Sn2SSe3 in Cm, no. 8, 2D slab, layer count 2 by r²SCAN+D3(BJ) -> cleavage energy 0.31 J m⁻²
TeSe2 in R-3m, no. 166, 2D slab, 1 ML by rVV10 -> cleavage energy 0.43 J m⁻²
InGaSe2 in Pmma, sheet, 2 layers by PET-MAD-S 1.6+D3(BJ) (machine-learned potential) -> cleavage energy 0.29 J m⁻²
Ge2SSe in Pmc2_1, no. 26, 2D slab, 1 ML by DFT-LDA -> cleavage energy 0.49 J m⁻²
CuI in P-3m1, no. 164, 2D slab, layer count 2 by rVV10 -> cleavage energy 0.34 J m⁻²
ZrSSe in Pmn21, sheet, 3 layers by HSE06+D3 -> cleavage energy 0.25 J m⁻²
HfZr2TiS8 in P2, no. 3, 2D slab, 1 ML by r²SCAN+D3(BJ) -> cleavage energy 0.35 J m⁻²
NbMo3S4Se4 in Cm, no. 8, 2D slab, 1 ML by rVV10 -> cleavage energy 0.48 J m⁻²